Computed values

With r2SCAN+rVV10, we obtain for NF3 in F23 a volume of the unit cell of 1406 Å³ and a number of formula units Z of 16.

Calculations on CdTlNaSe2 in C2/m with optB88-vdW yield a conventional cell volume of 574.1 Å³ and a number of atoms in the cell of 20.